DFT results

EuZnAsF [P4/nmm] by DFT (r2SCAN) -> Eu root mean square displacement (1D RMSD) at 0 K 0.037 angstrom, Zn root mean square displacement (1D RMSD) at 0 K 0.048 angstrom, As root mean square displacement (1D RMSD) at 0 K 0.043 angstrom, F root mean square displacement (1D RMSD) at 0 K 0.063 angstrom
beta-KBiP2Se6 by r2SCAN+rVV10 -> K root mean square displacement (1D RMSD) at 0 K 0.069 angstrom, Bi root mean square displacement (1D RMSD) at 0 K 0.043 angstrom, P root mean square displacement (1D RMSD) at 0 K 0.048 angstrom, Se root mean square displacement (1D RMSD) at 0 K 0.049 angstrom